DFT results

Q: What does r2SCAN+U give for ferric phosphate (I-4)?
A: The mean voltage with Li down to 1.5 V is 2.70 V, the capacity for Li down to 1.5 V is 533 mAh/g, the change of volume with Li down to 1.5 V is -11 % and the share of the capacity that fully reducing Fe could supply is 100 %.